Calculated properties

Within DFT (r2SCAN), tetragonal Cl2Cs2F4S (I4/m) is found to have a cell volume (18 atoms) of 507.7 Å³. orthorhombic CuIn5LaPt (Imm2) was studied in DFT (r2SCAN), where its unit cell volume equals 362.7 Å³ and its number of atoms in the cell equals 16. Within hybrid DFT (HSE06), AlIn3SbAs3 (Pm) is found to have a unit cell volume of 227.8 Å³, a number of formula units Z of 1 and a volume per atom of 28.48 Å³. Within revPBE, rock salt ClRb (Fm-3m) is found to have a unit cell volume of 325.8 Å³ and a number of atoms in the cell of 8. monoclinic AuF3H2K6 (C2/m) was studied in DFT (r2SCAN), where its volume of the unit cell (Z = 2) equals 552.5 Å³ and its volume per atom equals 23.02 Å³. CsCl (R-3m) was studied in DFT (PBE), where its unit cell volume (hexagonal axes) equals 224.3 Å³ and its number of atoms in the cell equals 6. Within DFT (r2SCAN), tetragonal As3Ba2Pt7Sc (I-4m2) is found to have a unit cell volume (26 atoms) of 515.8 Å³. Within r2SCAN+U, monoclinic Fe3GaO6 (Cm) is found to have a unit-cell volume (20 atoms) of 220.2 Å³.